Computed values

r2SCAN+rVV10 run on CaAl2Cl8 in I4_1/acd finished: effective mass of electrons = 0.49 m_0
rVV10 run on In6TeS5 in Cm (remark: doubtful: the gap is so narrow that the bands may be inverted) finished: effective mass of electrons = 0.08 m_0
r²SCAN run on Tl2Pd2O7 in Fd-3m finished: effective mass of electrons = 0.54 m_0
r2SCAN+rVV10 run on ErY3S6 in R-3 finished: effective mass of electrons = 1.70 m_0
r²SCAN run on SnSc2Se2Te2 in P1 (remark: doubtful: the gap is so narrow that the bands may be inverted) finished: effective mass of electrons = 0.79 m_0
r²SCAN run on Sr2ZrO4 in Pbam finished: effective mass of electrons = 0.79 m_0
r2SCAN+rVV10 run on PuOCl2 in Immm finished: effective mass of electrons = 3.40 m_0
r2SCAN+rVV10 run on KHoZnSe3 in Cmcm finished: effective mass of electrons = 0.55 m_0
r2SCAN+rVV10 run on C6H22N2O6P2 in P2_1/c finished: effective mass of electrons = 1.64 m_0
r²SCAN run on Ca2H2BrI in P4mm finished: effective mass of electrons = 0.65 m_0
r2SCAN+rVV10 run on TlYCl4 in C2/c finished: effective mass of electrons = 1.50 m_0
r²SCAN run on Bi6O8S in R-3 finished: effective mass of electrons = 0.53 m_0